Calculated properties

| Compound | Space group | Functional | Result |
|---|---|---|---|
| HgAs2 | No. 98 | r²SCAN+rVV10 | cell volume 304.0 Å³; number of formula units Z 4 |
| W2P3 | No. 187 | mBEEF | unit cell volume (Z = 1) 76.69 Å³ |
| ZnPd3Ca2As4 | No. 115 | r2SCAN | volume of the conventional unit cell 191.6 Å³; number of formula units Z 1; volume per atom 19.16 Å³ |
| stannite Cu2ZnSiTe4 | I-42m | SevenNet-0 (machine-learned potential) | cell volume V 436.6 Å³; number of formula units Z 2 |